BaSr2Al in P4/mmm / r2SCAN meta-GGA / ωp 2.86 eV / RMS Fermi velocity 4.77 ×10⁵ m/s / ρλ 30.6 ×10⁻¹⁶ Ω m² / lowest plasma frequency ωp 0.49 eV / maximum plasma energy ħω_p 3.48 eV / electrical resistivity times electron mean free path (ρ·λ) for transport along the best axis 20.7 ×10⁻¹⁶ Ω m²
Sr2NiIrO6 in P1 / r2SCAN+U / maximum sphere-projected spin moment 1.69 μB
Ca6NiN5 in P63/mcm / r2SCAN meta-GGA / ⟨μ_spin(Ni)⟩ including induced moments 0.86 μB
YIn(BO3)2 in R-3, at 300 K / r2SCAN meta-GGA / κph 10 W m-1 K-1 / lattice thermal conductivity κl in the absence of isotopic disorder 11 W m-1 K-1 / κL at 100 nm grain size 6.7 W m-1 K-1 / lattice thermal diffusivity (D_lat) 4.4 mm²/s / isochoric volumetric heat capacity 2.39 MJ/(m³ K) / heat-capacity-weighted phonon–phonon linewidth in per cent of frequency 1.5